Q: What does DFT-r2SCAN give for tetragonal ZrRhPt₆ [P4/mmm]?
A: The average Bader volume per Zr atom is 11.2 Å^3, the average Bader volume per Rh atom is 13.9 Å^3 and the average Bader volume per Pt atom is 16.7 Å^3.

Task: estimate the DFT-r2SCAN result for tetragonal Sr₂MgIr₄Sb₃ [P4̄m2].
Answer: plasma frequency 3.32 eV, √⟨v_F²⟩ 3.52 ×10⁵ m/s, λ × ρ_0 19.8 ×10⁻¹⁶ Ω m², lowest Drude plasma frequency 2.97 eV, max. plasma freq. 3.49 eV and resistivity–mean free path product along the best axis 17.2 ×10⁻¹⁶ Ω m²

Q: What does r2SCAN+rVV10 give for trigonal BaCa₂Se₃(101̄1) [P3̄m1] (top layer half a layer of Se, then Ca, Se and Ba)?
A: The surface energy per unit area is 0.72 J/m².

Task: estimate the DFT-r2SCAN result for monoclinic Sr₃Pd₂Ag₄ [C2/m].
Answer: plasma frequency 4.57 eV, √⟨v_F²⟩ 8.03 ×10⁵ m/s, λ × ρ_0 19.6 ×10⁻¹⁶ Ω m², lowest Drude plasma frequency 3.71 eV, max. plasma freq. 5.01 eV and resistivity–mean free path product along the best axis 16.2 ×10⁻¹⁶ Ω m²